Simulation summary

formula & symmetry & theory & result \\
\hline
LiYRhP & F-43m & PET-MAD-S 1.6 (machine-learned potential) & unit-cell volume (16 atoms) 254.6 Å³ \\
HfZrAg & P4/nmm & optB88-vdW & unit-cell volume (Z = 2) 124.1 Å³ \\
TaCuAl$_4$ & P4/mmm & r2SCAN meta-GGA & volume of the conventional unit cell 106.8 Å³; number of formula units Z 1 \\
Zr$_2$TiNbN$_4$ & P3m1 & HSE06 hybrid DFT & unit-cell volume 86.97 Å³; number of formula units Z 1 \\
CoNiAl$_5$ & Cm & DFT (PBEsol) & volume of the unit cell 191.1 Å³; number of formula units Z 2 \\
Rb$_3$NaH$_4$ & Pm-3m & DFT (PBE) & conventional cell volume 197.2 Å³; number of formula units Z 1 \\
BaCa(SO$_4$)$_2$ & P-3m1 & r2SCAN meta-GGA & cell volume V 190.7 Å³; number of formula units Z 1 \\
WMoSe$_4$ & P-6m2 & PET-OMat-S+D3(BJ) (machine-learned potential) & volume of the unit cell 119.3 Å³; number of formula units Z 1 \\